DFT results

Task: estimate the r2SCAN meta-GGA result for YAu$_2$Al (R$\bar{3}$m, No. 166).
Answer: dip position in the reflection spectrum 480 nm and dip reflectivity R$_{dip}$ 30 %